When W substituting for La (site 1 of 2) in cubic La2O3 (Ia-3) (1 in 16) is calculated with mBEEF (remark: doubtful: it includes the strain energy of another functional's geometry), the energy of substitution is 7.91 eV. We ran HSE06 hybrid DFT on the lanthanum magnesium oxide La$_{2}$MgO$_{4}$ (Cmce, orthorhombic) and found that its theoretical electronic band gap is 4.85 eV.